When PdRb2Te2 (space group #71) is calculated with derived from perturbation theory for the dielectric response (r²SCAN), the largest principal refractive index is 3.21 and the mean Born effective charge Z* of palladium is 0.35 e. We ran derived from perturbation theory for the dielectric response (r²SCAN) on V2ZrO6F2 (space group #12) and found that its largest principal refractive index is 2.07 and its largest principal value of Z*(Zr) is 8.29 e.